Calculated properties

a-Sn0.6Sr0.4O1.6 deposited on 4H-SiC by DFT-r2SCAN (remark: a learned potential made the glass) => volumetric mass density of the gate dielectric 5.198 g cm⁻³, electronic dielectric constant of the gate insulator 3.402
Ge1 K1 Pr1 Se4 (P21) by r²SCAN+rVV10 shifted to the HSE06 gap (remark: 4f levels left out) => calculated optical absorption onset relative to Eg 0.22 eV, direct optical absorption onset E_onset at 10 μm⁻¹ 3.31 eV, direct optical absorption coefficient α at λ = 589 nm 0.00 per μm, η_max of an ideal 0.5 μm thick solar cell (direct transitions only) 8.4 %
La4 Sb2 Sn1 (I-42d), Ga_Sn, on 1 of 4 sublattice sites by TASK => density of states within about 0.4 eV of the Fermi energy 0.802 states/eV per atom
Ge4SeS3 (P-1), interstitial Se by r²SCAN+rVV10 with HSE06 band edges (remark: further charges may be stable) => (2+/0) level relative to the valence band maximum 0.21 eV, (2+/0) level's depth below the conduction band minimum 1.42 eV, (0/2-) level relative to the valence band maximum 1.00 eV, (0/2-) level's depth below the conduction band minimum 0.63 eV
Ge3 Ir4 Sr2 Zr1 (P-4m2) by DFT-r2SCAN => number of electrons in occupied 4p states per Ge atom 3.0, Ge 4p-band center vs. EF (occupied states) -3.88 eV
Zr3C2 (C2/m) by DFT-r2SCAN => real permittivity ε′ at 633 nm 3.7, imaginary part of the dielectric function at 633 nm 14
K5AuP2 (P63/mmc), electrons by HSE06+SOC => Seebeck coefficient at room temperature and a carrier concentration of 1e+18 cm⁻³ -345 uV/K, Seebeck coefficient at room temperature and a carrier concentration of 1e+19 cm⁻³ -160 uV/K
ordered Rb0.5K0.5LiSe (P4mm), +1.5% isotropic strain within the (110) plane by r²SCAN+D3(BJ) => softest optical mode frequency at q = 0 (negative if unstable) 75.71 1/cm, mean clamped-ion dielectric constant 3.739, direction-averaged n(0) 1.934
La1 Na2 Pr1 S4 (P2/m) by r²SCAN+rVV10 => formation energy per atom -2.1 eV atom⁻¹
C3 Hf2 Ti2 (R-3m) by DFT-PBEsol => density 9.13 g cm⁻³, E_compound − E_competing phases 83 meV per atom, total DOS at the Fermi energy 0.42 per eV per atom
Ge1 Mg12 Se16 Zn3 (I-43m) by HSEsol => calculated band-gap energy 2.2 eV
B12 Cl1 H12 Rb3 (R-3m) by DFT-r2SCAN => shear elastic modulus 11.6 GPa, Young modulus 28.6 GPa, Poisson coefficient 0.23, density 2.17 g cm⁻³, inverse volume compressibility 17.6 GPa, universal anisotropy index A^U 0.22